First-principles data

Calculations on RuAg$_{2}$BaF$_{8}$ (P2/m, monoclinic) with r2SCAN meta-GGA yield a mean Bader charge (Ag) of 0.83 e, a mean Bader charge (Ba) of 1.73 e, a mean Bader charge (Ru) of 2.17 e and a mean Bader charge (F) of -0.69 e.